Q: What does PBE+U give for YMn7O12 (Im-3)?
A: The magnetic moment per formula unit is 28.0 μB.

Task: estimate the r2SCAN result for Ca5Rh6Sb6 (Im-3m).
Answer: magnetic moment per formula unit 0.00 μB